According to r2SCAN, Na2Li2TcO4 (C2/m) has a mean atoms-in-molecules (AIM) charge on Na of 0.86 e, a mean atoms-in-molecules (AIM) charge on Li of 0.88 e, a mean atoms-in-molecules (AIM) charge on Tc of 2.00 e and a mean atoms-in-molecules (AIM) charge on O of -1.37 e.